{"compound": "MgMn3TiO8", "space_group": "C2/m", "method": "r2SCAN+U", "ratio of bulk to shear moduli (K/G)": 1.75, "speed of sound (longitudinal) [km s⁻¹]": 6.75, "S-wave velocity V_S [km s⁻¹]": 3.85, "Debye velocity [km s⁻¹]": 4.27, "characteristic Debye temperature Θ [K]": 561, "minimal lattice thermal conductivity (k_min) [W/mK]": 1.6}
{"compound": "Y₆PtAs₂S₃", "space_group": "C2/m", "method": "DFT (r2SCAN)", "remark": "metallic, and in good metals electrons carry most of the heat", "ratio of bulk to shear moduli (K/G)": 1.73, "speed of sound (longitudinal) [km s⁻¹]": 5.04, "S-wave velocity V_S [km s⁻¹]": 2.88, "Debye velocity [km s⁻¹]": 3.20, "characteristic Debye temperature Θ [K]": 335, "minimal lattice thermal conductivity (k_min) [W/mK]": 0.74}
{"compound": "Pd₅Cu₄Au", "space_group": "P4/mmm", "method": "DFT (r2SCAN)", "remark": "metallic, and in good metals electrons carry most of the heat", "ratio of bulk to shear moduli (K/G)": 3.78, "speed of sound (longitudinal) [km s⁻¹]": 4.44, "S-wave velocity V_S [km s⁻¹]": 1.96, "Debye velocity [km s⁻¹]": 2.22, "characteristic Debye temperature Θ [K]": 275, "minimal lattice thermal conductivity (k_min) [W/mK]": 0.81}
{"compound": "SmPdSb", "space_group": "P63/mmc", "method": "DFT (r2SCAN)", "remark": "metallic, and in good metals electrons carry most of the heat", "ratio of bulk to shear moduli (K/G)": 2.66, "speed of sound (longitudinal) [km s⁻¹]": 3.97, "S-wave velocity V_S [km s⁻¹]": 1.98, "Debye velocity [km s⁻¹]": 2.23, "characteristic Debye temperature Θ [K]": 231, "minimal lattice thermal conductivity (k_min) [W/mK]": 0.54}
{"compound": "CaMnIn4Se8", "space_group": "R3m", "method": "r2SCAN+rVV10", "ratio of bulk to shear moduli (K/G)": 5.23, "speed of sound (longitudinal) [km s⁻¹]": 3.70, "S-wave velocity V_S [km s⁻¹]": 1.44, "Debye velocity [km s⁻¹]": 1.63, "characteristic Debye temperature Θ [K]": 163, "minimal lattice thermal conductivity (k_min) [W/mK]": 0.41}
{"compound": "ScZr₂Pd₂", "space_group": "P4/mbm", "method": "DFT (r2SCAN)", "remark": "metallic, and in good metals electrons carry most of the heat", "ratio of bulk to shear moduli (K/G)": 3.64, "speed of sound (longitudinal) [km s⁻¹]": 4.84, "S-wave velocity V_S [km s⁻¹]": 2.17, "Debye velocity [km s⁻¹]": 2.45, "characteristic Debye temperature Θ [K]": 269, "minimal lattice thermal conductivity (k_min) [W/mK]": 0.70}
{"compound": "TaCoNiPt", "space_group": "Pmmm", "method": "DFT (r2SCAN)", "remark": "metallic, and in good metals electrons carry most of the heat", "ratio of bulk to shear moduli (K/G)": 1.95, "speed of sound (longitudinal) [km s⁻¹]": 5.11, "S-wave velocity V_S [km s⁻¹]": 2.82, "Debye velocity [km s⁻¹]": 3.14, "characteristic Debye temperature Θ [K]": 396, "minimal lattice thermal conductivity (k_min) [W/mK]": 1.1}
{"compound": "CsLaZnTe3", "space_group": "Cmcm", "method": "r2SCAN+rVV10", "ratio of bulk to shear moduli (K/G)": 1.87, "speed of sound (longitudinal) [km s⁻¹]": 2.57, "S-wave velocity V_S [km s⁻¹]": 1.44, "Debye velocity [km s⁻¹]": 1.60, "characteristic Debye temperature Θ [K]": 142, "minimal lattice thermal conductivity (k_min) [W/mK]": 0.27}